Computed values

4H-SnSe2 (P63mc); r2SCAN+D3(BJ); unit cell volume: 157.7 Å³; number of atoms in the cell: 6
orthorhombic CaCu₂Si₂N (Fmmm); PET-OMAD-S (machine-learned potential); cell volume: 347.1 Å³; number of atoms in the cell: 24
cubic PuB₁₂ (plutonium dodecaboride) (Fm3̄m); MACE-MPA-0 (machine-learned potential); unit cell volume (Z = 4): 420.6 Å³
CaMgSi (P4/nmm); SCAN; volume of the conventional unit cell (6 atoms): 138.8 Å³
C7H8O2S (P-1); HSE06+D3; cell volume: 354.9 Å³; number of formula units Z: 2; volume per atom: 9.859 Å³
rhombohedral CoRuCl₆ (R3); r2SCAN+U+rVV10; conventional cell volume (hexagonal axes, 24 atoms): 544.3 Å³; volume per atom: 22.68 Å³
V5MoRu4 (P4/mmm); r2SCAN+rVV10; unit cell volume: 134.1 Å³; number of atoms in the cell: 10
Fe2Co2Al7 (C2/m); PET-OMat-S (machine-learned potential); unit cell volume: 293.0 Å³; number of atoms in the cell: 22